Computed values

Task: estimate the optB88-vdW result for Y2CdS4 thiospinel.
Answer: volume of the unit cell (56 atoms) 1432 Å³

Q: What does PET-MAD-S 1.6 (machine-learned potential) give for rhombohedral InGaAs2 [R-3m, #166]?
A: The volume of the unit cell (hexagonal axes) is 250.9 Å³ and the number of atoms in the cell is 12.

Task: estimate the SevenNet-l3i5 (machine-learned potential) result for cubic BaSnZrNbO6 [F-43m, #216].
Answer: volume of the unit cell (Z = 4) 582.6 Å³ and volume per atom 14.57 Å³

Task: estimate the PET-OMat-S (machine-learned potential) result for spinel CdCr2Se4 [Fd-3m].
Answer: volume of the unit cell (Z = 8) 1283 Å³